Computed values

compound  symmetry  functional  result
Li2AgPb  F-43m  PET-OMat-S (machine-learned potential)  cell volume 307.8 Å³; number of atoms in the cell 16
N4 O4 Sb1 Ta3  Cm  PET-OMat-S (machine-learned potential)  unit cell volume (Z = 2) 331.5 Å³
Hg1 Se1 Te1 Zn1  P3m1  PET-OMAD-S+D3(BJ) (machine-learned potential)  unit cell volume 109.0 Å³; number of atoms in the cell 4; volume per atom 27.26 Å³
Ga6Se3S2  R-3m  r²SCAN  unit-cell volume (hexagonal axes) 685.0 Å³; number of atoms in the cell 33; volume per atom 20.76 Å³
K2 Pd1 Se2  Cmc2_1  MS-B86bl  unit cell volume (20 atoms) 590.3 Å³; volume per atom 29.51 Å³
Cd1 Hg1 S1 Se1  Pmm2  MACE-MPA-0 (machine-learned potential)  cell volume V 114.6 Å³; number of formula units Z 1; volume per atom 28.64 Å³
LiCu3HfS4  P-43m  r²SCAN  unit cell volume (9 atoms) 173.5 Å³
Cs5Au3O2  Pbam  r²SCAN+rVV10  volume of the unit cell 659.8 Å³; number of atoms in the cell 20
Ag2 Sc3 Zn1  P4/mmm  PBEsol  unit cell volume 113.2 Å³; number of formula units Z 1
C4 Ge3 Si3  R3m  rev-vdW-DF2  volume of the conventional unit cell (hexagonal axes) 400.0 Å³; number of formula units Z 3
As4 Fe2 Hf1 Pd2 Zr2  Pm  r²SCAN  unit cell volume (Z = 1) 192.5 Å³
Br1 Hf2 S5 Sb1  P2_1/m  PBE  volume of the unit cell (Z = 2) 574.4 Å³
Nb6 O25 Sr10  P-6  r²SCAN+rVV10  unit cell volume (Z = 1) 705.2 Å³
Mg5 Nb1 O6  C2/m  SevenNet-l3i5 (machine-learned potential)  unit cell volume (Z = 2) 243.5 Å³
Hf3Si  Pm-3m  AM05  conventional cell volume 75.33 Å³; number of formula units Z 1
Al1 C1 N1 Si1  Pmc2_1  r²SCAN+rVV10  volume of the unit cell 83.04 Å³; number of formula units Z 2
Na3Cu3Sb2  R-3m  r²SCAN  unit cell volume (hexagonal axes, Z = 3) 533.8 Å³
LiMnPO4  Cmcm  PBE  volume of the unit cell (28 atoms) 299.3 Å³; volume per atom 10.69 Å³
Ni8 Ta1  I4/mmm  r²SCAN  conventional cell volume 200.9 Å³; number of atoms in the cell 18; volume per atom 11.16 Å³
Hf1 Se2  R-3m  LDA  cell volume (hexagonal axes) 217.5 Å³; number of atoms in the cell 9
I1 La1 O1  P4/nmm  HSE06+D3  cell volume 148.0 Å³; number of formula units Z 2; volume per atom 24.66 Å³
MoCoIr2  P4/mmm  PBEsol  unit cell volume (Z = 1) 53.26 Å³
As1 Ge1 La1 O6  P312  r²SCAN  volume of the conventional unit cell 110.7 Å³; number of atoms in the cell 9
α-BeO  -  r²SCAN  cell volume (4 atoms) 27.40 Å³
Ni3 V1  Fmmm  HSE06  unit-cell volume (16 atoms) 172.1 Å³
Al1 Fe2 La1  Pmma  r²SCAN  volume of the unit cell (8 atoms) 153.2 Å³; volume per atom 19.15 Å³
C8 Nb7  Fm-3m  r²SCAN  unit cell volume 707.4 Å³; number of atoms in the cell 60
Al2 Au2 Ba2 O5 Sr1  I2_12_12_1  r²SCAN  unit cell volume (48 atoms) 914.4 Å³; volume per atom 19.05 Å³
Ca1 La3 Mn2 Nb1 O12 Ti1  P2_1  r²SCAN+U  volume of the conventional unit cell 512.0 Å³; number of atoms in the cell 40
Cu2 F1 P1 S4 Sn1  P2_1  r²SCAN+rVV10  volume of the unit cell (Z = 2) 337.1 Å³
MnSnF4  Cmc21  r²SCAN+U  volume of the conventional unit cell (24 atoms) 371.3 Å³; volume per atom 15.47 Å³
Li1 O3 Sb1  R-3  r²SCAN+D4  volume of the unit cell (hexagonal axes) 332.2 Å³; number of formula units Z 6; volume per atom 11.07 Å³